DFT results

[DFT-r2SCAN] AgTeF6 in No. 225: volume of the conventional unit cell (32 atoms) = 635.9 Å³
[DFT-r2SCAN] NbPd2Au2 in No. 12: volume of the conventional unit cell = 161.7 Å³, number of atoms in the cell = 10
[DFT-r2SCAN] Fr3Cs3H2Cl4 in No. 12: volume of the conventional unit cell (24 atoms) = 983.2 Å³
[r2SCAN+rVV10] half-Heusler TiCoAs: volume of the conventional unit cell (12 atoms) = 171.7 Å³
[BEEF-vdW] α-V2O5 in Pmmn: volume of the conventional unit cell = 201.6 Å³, number of atoms in the cell = 14
[DFT-r2SCAN] Li6O(O2)2 in No. 157: volume of the conventional unit cell = 93.50 Å³, number of atoms in the cell = 11
[PET-OMat-S (machine-learned potential)] HfSn3O8 in No. 10: volume of the conventional unit cell = 151.9 Å³, number of atoms in the cell = 12, volume per atom = 12.65 Å³
[DFT (LDA)] La2Cu in No. 140 (remark: doubtful: it relaxed to a cell whose proportions differ from the given one's by over 8%): volume of the conventional unit cell (12 atoms) = 303.5 Å³, volume per atom = 25.29 Å³